DFT results

Calculations on NbWSe3Te (P3m1) with r2SCAN+rVV10 yield a unit cell volume of 136.0 Å³, a number of atoms in the cell of 6 and a volume per atom of 22.67 Å³. Calculations on Pt3PdSe8 (R-3m) with r2SCAN+D3(BJ) yield a volume of the unit cell (hexagonal axes) of 804.4 Å³ and a number of formula units Z of 3. Calculations on CsBi₂CuS₄ (#36) with DFT-r2SCAN yield a cell volume V (32 atoms) of 863.4 Å³. With PET-OMat-S (machine-learned potential), we obtain for HfTiAsP (#186) a volume of the unit cell of 141.1 Å³ and a number of formula units Z of 2. With BEEF-vdW, we obtain for SrNdGaO₄ (#107) a unit cell volume (Z = 2) of 189.1 Å³. Calculations on HfTaCr2C4 (R-3m) with DFT-PBEsol yield a unit cell volume (hexagonal axes) of 239.6 Å³, a number of formula units Z of 3 and a volume per atom of 9.985 Å³. Calculations on Y₂Cr₂S₅ (#61) with r2SCAN+rVV10 yield a unit-cell volume of 1428 Å³, a number of formula units Z of 8 and a volume per atom of 19.83 Å³. Calculations on MgZnCdSSe₂ (#9) with PET-OMat-S+D3(BJ) (machine-learned potential) yield a unit cell volume (24 atoms) of 585.7 Å³.